| Crystal | Symmetry | System | Functional | Remark | Result |
|---|---|---|---|---|---|
| a-Ge₂₇As₂₄Se₂₉Te₂₀ | - | - | r2SCAN with HSE06's shift | a learned potential made the glass | RI at 1550 nm 3.455 |
| Rb2MnS2 | Ibam | at 300 K | r2SCAN+rVV10 | - | median vg (heat carriers, lowest-κ direction) 1.2 km/s; median lifetime of phonons carrying heat along the worst-conducting direction 11 ps |
| BaCu3Al2 | Cmcm | - | r²SCAN | - | second-order elastic constant C11 113 GPa; second-order elastic constant C12 44.8 GPa; second-order elastic constant C13 40.4 GPa; second-order elastic constant C22 98.1 GPa; second-order elastic constant C23 55.2 GPa; second-order elastic constant C33 135 GPa |
| CuBSe₁.₅S₀.₅ | No. 122 | configurationally random alloy | HSE06 | - | energy gap Eg from the VBM to the CB valley at k ≈ (0.23, 0, 1) 2.65 eV; energy gap Eg from the VBM to the CB valley at k ≈ (0.63, 0, 0) 2.78 eV |
| MgS2 | Pa-3 | - | r²SCAN | - | S–S nearest-neighbor distance 2.09 Å; Mg–S nearest-neighbor distance 2.59 Å |
| a-Ag₁₇Se₈₃ | - | - | r2SCAN+rVV10 | a learned potential made the glass; its conductivities tend to be high | minimum thermal conductivity at 300 K (Cahill-Pohl model) 0.30 W/(m K); Cahill minimum lattice thermal conductivity κ_min at high temperature 0.31 W/(m K); longitudinal sound velocity 2.41 km/s; S-wave velocity 1.24 km/s |
| Sc₅Bi₂Sb₂ | No. 64 | 121Sb Mössbauer effect | r²SCAN | - | isomeric shift of Sb referred to InSb 1.48 mm/s; Mössbauer quadrupole coupling of antimony -1.89 mm/s; principal EFG component Vzz at the Sb site 4.31 ×10²¹ V/m²; (Vxx − Vyy)/Vzz at the Sb site 0.18 |
| alumina covered by crystalline hafnium nitride, interfacial oxygen 2 nm⁻² | - | - | r2SCAN with HSE06 band edges | a learned potential made the glass; doubtful | hole injection barrier 4.763 eV |